Computed values

With r2SCAN+U, we obtain for Ba3CoRu2O9 [Cmcm, #63] (temp. 300 K) a lattice thermal conductivity of 3.4 W/(m K), an isotopically pure lattice thermal conductivity of 3.4 W/(m K), a lattice thermal conductivity in 100 nm grains of 2.6 W/(m K), a lattice thermal diffusivity of 1.4 mm²/s, an isochoric heat capacity of 2.48 MJ/(m³ K) and a heat capacity weighted anharmonic linewidth percent of frequency of 2.0.
Calculations on the 119Sn Mössbauer spectrum of Heusler Fe2TiSn [Fm-3m, #225] with r2SCAN meta-GGA yield an isomer shift against CaSnO3 or SnO2 (Sn) of 1.23 mm/s, a quadrupole splitting (Sn) of -0.09 mm/s, a field gradient Vzz (Sn) of 1.05 ×10²¹ V/m² and a field gradient's asymmetry (Sn) of 0.00.
Calculations on Hf2Cr3Si [P63/mmc, #194] with r2SCAN meta-GGA yield an absorption of a small sphere in water (400 to 700 nm) of 12 μm²/μm³ and an absorption of a small sphere in water (700 to 1350 nm) of 3.6 μm²/μm³.
Calculations on Nb12MoO33 [P1, #1] with r2SCAN meta-GGA (remark: signs depend on the cell's orientation) yield a piezoelectric stress coefficient (e31) of 0.00 C/m², a piezoelectric stress coefficient (e32) of 0.00 C/m², a piezoelectric stress coefficient (e33) of -0.01 C/m², a piezoelectric stress coefficient (e34) of 0.00 C/m², a piezoelectric stress coefficient (e35) of 0.03 C/m² and a piezoelectric stress coefficient (e36) of -0.04 C/m².
With optPBE-vdW, we obtain for MgScCuZn [F-43m, #216] a formation energy of -0.3 eV per atom.
Calculations on Sr2Sb2O2S3 [C2/m] (-2.4% biaxial strain in the (001) plane) with r2SCAN+rVV10 yield an energy relative to the unstrained cell of 9.925 meV/atom and a mean in-plane stress, positive in tension of -3.185 GPa.
With HSE06 with spin–orbit coupling, we obtain for holes in Ta2Mo2O11 [R-3m, #166] a Seebeck coefficient at 600 K (doping 1e+18 per cm³) of 826 μV/K, a Seebeck coefficient at 600 K (doping 1e+19 per cm³) of 628 μV/K, a Seebeck coefficient at 600 K (doping 1e+20 per cm³) of 430 μV/K and a Seebeck coefficient at 600 K (doping 1e+21 per cm³) of 231 μV/K.
Calculations on the (321) Zr4NbGe3 surface [I4/mcm, #140] with r2SCAN meta-GGA yield a work function of 3.7 eV.